When CuAlS2 (C2) is calculated with DFT-PBEsol (remark: doubtful), the average linear thermal expansion coefficient at room temperature is 1.138 ×10⁻⁶ K⁻¹.